DFT results

Within LDA, the Sn6Ru4Ce (001) surface (space group I-42m, no. 121) (9.7 Å thick) (remark: doubtful: it includes the strain energy of another functional's geometry) is found to have a surface energy σ of 1.6 J/m².
Within r2SCAN, the Al3Co2FeMn (105) surface (space group I4mm, no. 107) is found to have a surface energy σ of 2.2 J/m².
Within PBEsol, the (210) surface of A15 Nb3Ga (space group Pm-3n) is found to have a surface energy σ of 2.2 J/m².
The (11-21) surface of Fe6Si2P (space group P-62m) was studied in r2SCAN, where its surface energy σ equals 1.6 J/m².